DFT results

Formula, Space group, Case, Functional, Remark, Result
Cs2BaZn3F12, R-3m, -, hybrid DFT (HSE06), -, maximum absolute site-projected moment within Zn spheres 0.21 μB; maximum absolute site-projected moment within F spheres 0.15 μB
rhombohedral ScPo, #166, -, DFT (r2SCAN), -, "RMS Fermi velocity vF,rms 3.38 10⁵ m/s; a-axis plasma frequency 2.59 eV; unscreened plasma frequency along b 2.59 eV; ħω_p,c 3.68 eV"
YCu8Ag3, R3m, -, DFT (r2SCAN), -, E_f -0.06 eV per atom
monoclinic C12H8Cl2MnN4, #14, -, r2SCAN+rVV10, -, bulk modulus B0 16 GPa
tetragonal HfRuGa5 intermetallic, #123, -, DFT (PBEsol), -, lowest zone-center optical phonon frequency (negative if imaginary) 89.19 1/cm; ρph(300 K) in the ab plane 19.35 μΩ-cm; ρph(300 K) along c 27.95 μΩ-cm; λep 0.556; electronic MFP λe (T = 300 K) 5.656 nm
La2GaAs, Cmcm, -, r2SCAN+rVV10, -, bulk modulus B0 61 GPa
tetragonal Ca4SbTe2I, #139, -, hybrid DFT (HSE06), -, calculated smallest direct gap 1.77 eV; calculated band gap with SOC 1.59 eV; calculated spin-orbit-corrected direct band-gap energy 1.59 eV
orthorhombic calcium nickel manganese oxide (CaNiMnO4), #26, -, r2SCAN+U, -, bulk modulus B0 178 GPa
tetragonal Na4SeO5, #79, -, DFT (r2SCAN), -, E_f -1.48 eV per atom
NiFeCl6, C2/m, -, r2SCAN+U+rVV10, -, in-plane effective mass of holes 1.2 m₀; DOS effective mass m*_DOS (holes) 1.4 m₀; Nv at 300 K 4.4e+19 per cm³; splitting between the top valence band and the next same-spin band 0.66 eV; absolute energy difference between the majority- and minority-spin VBMs 0.37 eV
NiRhPd4, C2/m, -, DFT (r2SCAN), -, stiffness matrix element C46 15.4 GPa
monoclinic lanthanum nickel phosphide (LaNi3P2), #12, -, DFT (r2SCAN), -, saturation magnetic polarisation Js 0.030 T; spin polarization P at the Fermi energy -5 %
monoclinic Pb2MoO3F4, #9, -, DFT (r2SCAN), -, average volume per atom 14.6 A^3/atom
trigonal barium aluminum silicide (BaAl2Si2), #164, -, DFT (PBEsol), -, bulk modulus B0 60 GPa
vanadium(110) coating on lithium chloride (001), -, -, r2SCAN+rVV10, -, interfacial distance 2.21 Å
tetragonal BeCdGe2P4, #82, "substitutional Mn impurity at the Ge site (MnGe), Wyck. 2d, x/a = 0, y/b = 0.5, z/c = 0.75", r2SCAN with HSE06 band edges, -, luminescence band width at 300 K for capture of a hole by the defect with charge -1 0.20 eV
orthorhombic KLi2BO3, #62, -, DFT (r2SCAN), -, density of states effective mass for electrons 0.58 m₀; conduction band effective density of states Nc at 300 K 1.1e+19 per cm³; ΔE to next CB 1.82 eV; hole effective mass mh* 9.1 m₀; DOS effective mass m*_DOS (holes) 15 m₀; Nv at 300 K 1.5e+21 per cm³
triclinic Cs2Hg3Ge2S8, #2, at 300 kelvin, r2SCAN+rVV10, -, median phonon mean free path for heat conduction 12 nm; median velocity of the phonons responsible for heat conduction 1.3 km/s; τ_median of heat-conducting phonons 9.0 ps
tetragonal ZrMo intermetallic, #129, -, DFT (r2SCAN), -, unscreened free-carrier plasma energy ħω_p 5.23 eV; smallest eigenvalue of the unscreened plasma frequency tensor 4.40 eV; energy of the lowest plasmon mode 12.64 eV; opaque-surface solar absorptance α_sol 36 %; luminous transmittance T_lum for a 10 nm thin film 15 %; hyperbolic spectral bandwidth Δ(ħω) 0.00 eV
orthorhombic ScPt3In2 intermetallic, #65, -, DFT (r2SCAN), -, "hyperbolic spectral bandwidth Δ(ħω) 0.00 eV; mean ε2 over 800–2500 nm (interband only, no Drude term) 37"
orthorhombic BaCaPb intermetallic, #62, biaxially strained by -0.5% in the (100) plane, SevenNet-l3i5+D3(BJ) (machine-learned potential), -, "strain energy 0.239 meV per atom; average in-plane normal stress (+ tensile, − compressive) -0.207 GPa"
rhombohedral bismuth tin selenide (Bi2SnSe4), #166, (0001) surface, DFT (r2SCAN), -, VBM depth below vacuum 5.85 eV
orthorhombic Ni5Zn2 intermetallic, #66, -, r2SCAN + SOC, -, spin-only saturation magnetization μ₀M_s 0.26 T
hexagonal BaAl(BO3)F2, #190, positive charge carriers (holes), HSE06 + SOC, "The holes are so heavy that they may hop rather than move in bands, which the calculation assumes", S at carrier concentration 1e+18 cm⁻³ and T = 900 K 879 μV K⁻¹; S at carrier concentration 1e+19 cm⁻³ and T = 900 K 681 μV K⁻¹; S at carrier concentration 1e+20 cm⁻³ and T = 900 K 482 μV K⁻¹; S at carrier concentration 1e+21 cm⁻³ and T = 900 K 283 μV K⁻¹